DFT results

| formula | space group | case | method | remark | result | expt. |
|---|---|---|---|---|---|---|
| 4H-SiC | - | Cl(C)-V(C) complex | DFT-HSE06 | Cl_C–v_C(+1) has rearranged away from the named sites | net spin moment (charge +1) 0 μB | - |
| In4SnS8 | R3m | - | DFT-HSE06 | - | computed least direct gap 1.37 eV | In4SnS8 (cubic, Fd-3m): optical gap 2.08 eV (powder, 298 K, diffuse reflectance Tauc plot) |
| ZrPdAg | I4mm | - | DFT-r2SCAN | - | nearest neighbours (Zr–Pd) 2.82 Å; nearest neighbours (Zr–Ag) 2.84 Å | - |
| Na2AlH5 | P4/mmm | - | DFT-HSE06 | - | lattice constant a 5.352 Å; lattice constant c 3.394 Å; density 1.332 g/cm³; mean distance to the nearest neighbour 1.927 Å; shortest distance from H to its first shell of neighbours 1.697 Å; longest distance from H to its first shell of neighbours 1.733 Å | - |
| TiTaCr2N4 | Pmm2 | at 4.5 GPa | DFT-PBEsol | doubtful | reflectance at 589 nm 53.99 %; refractive index at 589 nm 2.790; refractive index at 193 nm 2.384 | - |
| FeRh4Zn3 | Pmmm | - | DFT-r2SCAN | - | field gradient Vzz (Fe) 1.47 ×10²¹ V/m²; field gradient's asymmetry (Fe) 0.17 | - |
| 2H-WSe2 | - | N(Se)-O(Se) complex | DFT-HSE06 | - | binding energy (positive if they attract) (N_Se(0) + O_Se(0) → N_Se–O_Se(0)) 0.03 eV; binding energy (positive if they attract) (N_Se(-1) + O_Se(0) → N_Se–O_Se(-1)) 0.18 eV | - |
| La6Co2Ni | P-31m | - | r2SCAN+rVV10 | - | elastic constant (C11) 42.3 GPa; elastic constant (C12) 18.1 GPa; elastic constant (C13) 12.0 GPa; elastic constant (C33) 28.3 GPa; elastic constant (C44) 4.0 GPa; elastic constant (C15) 2.4 GPa | - |
| Pt6ZnGa | Cmmm | - | PET-OMat-S (machine-learned potential) | - | shear modulus (Hill average) 23.58 GPa; Young's modulus (Hill average) 68.09 GPa; highest zone-centre vibration of the computed cell 184.2 cm⁻¹; Poisson's ratio (Hill average) 0.444; longitudinal speed of sound in a polycrystal 3.639 km/s; transverse speed of sound in a polycrystal 1.156 km/s | - |
| Cu3Ag4 | I4/mmm | - | DFT-r2SCAN | - | permittivity at 633 nm (ε1) -14; permittivity at 633 nm (ε2) 3.8 | - |
| Tl2Ag2USe4 | C2/m | - | r2SCAN+rVV10 | - | electron effective mass 3.80 electron masses | - |
| NiP2O6 | C2/c | - | r2SCAN+U | - | computed band gap 4.74 eV | - |
| Cu2SiSeS2 | Imm2 | - | HSE06 with spin–orbit coupling | - | undoped Seebeck coefficient (600 K) -416 μV/K; undoped Seebeck coefficient (900 K) -326 μV/K | - |
| LaAg2Si2 | P4/nmm | - | DFT-r2SCAN | - | nearest neighbours (Ag–Si) 2.50 Å; nearest neighbours (La–Si) 3.34 Å | - |
| CrAl5 | P6322 | - | DFT-r2SCAN | - | elastic constant C33 285.7 GPa; elastic constant C44 107.2 GPa; Poisson's ratio (Hill average) 0.191; longitudinal speed of sound in a polycrystal 8.430 km/s; transverse speed of sound in a polycrystal 5.210 km/s; elastic Debye temperature 704.7 K | - |
| Ag2Cu3AuI8 | C2 | - | SevenNet-l3i5 (machine-learned potential) | - | volume 35.8 Å³ per atom | - |
| Fe2B (101)/Mg2V2O7 (010) | - | - | r2SCAN+rVV10 | - | shortest distance across 1.95 Å; interface dipole -0.871 eV | - |
| Ba2OBr2 | Ibam | hole-type charge carriers | r2SCAN with spin–orbit coupling | - | highest power factor over relaxation time (300 K) 9.1 ×10¹⁰ W/(m K² s); highest power factor over relaxation time (600 K) 14 ×10¹⁰ W/(m K² s); highest power factor over relaxation time (900 K) 14 ×10¹⁰ W/(m K² s) | - |
| ordered NiGa0.5Al0.5 | P4/mmm | - | DFT-r2SCAN | - | wavelength (dip in reflectance) 620 nm; reflectance (dip in reflectance) 33 % | - |
| Ba6CaZr(BO3)6 | R-3 | - | r2SCAN+rVV10 | - | formation energy -3.16 eV per atom | - |
| YZr5N6 | C2/m | H(i) (q = 0), 36-site supercell, all Δμ = 0 relative to the elemental phases | DFT-HSE06 | doubtful: it includes the strain energy of another functional's geometry | formation energy 1.27 eV | - |
| zinc blende Ge0.5Si0.5 | - | H(i) | r2SCAN with HSE06 band edges | - | transition level above valence band (+1/-1) 0.49 eV; transition level below conduction band (+1/-1) 0.61 eV | - |
| UAsSe | P4/nmm | - | DFT-r2SCAN | - | unscreened plasma energy of free electrons 3.88 eV; least unscreened plasma energy over polarisations 0.38 eV; lowest plasmon 17.72 eV; sunlight absorbed by an opaque piece 52 %; daylight through a 10 nm film 60 %; width of hyperbolic range 0.36 eV | - |
| SnGe11 | C222 | - | GFN1-xTB (tight binding) | - | bulk modulus 70 GPa | - |